Simulation summary

Na6Cu3Ti2GeO12 (C2/m) by a learned potential, harmonic, on a structure that the potential relaxed and DFT didn't -> lowest zone-center optical phonon frequency (MLIP, imaginary shown as negative) 116 cm⁻¹, ω_max(Γ) (MLIP, no LO-TO splitting) 658 cm⁻¹, lowest vibrational wavenumber among modes that double the unit cell (machine-learned force field, negative when imaginary) 78 cm⁻¹, MLIP minimum phonon frequency ω_min (negative if imaginary, otherwise 0) 0 cm⁻¹, MLIP maximum phonon frequency 692 cm⁻¹, average phonon frequency from a machine-learning interatomic potential 338 cm⁻¹
intermetallic MnPd8Zn2 (Immm) by DFT (r2SCAN) -> magnetic moment at the Mn site 4.15 μB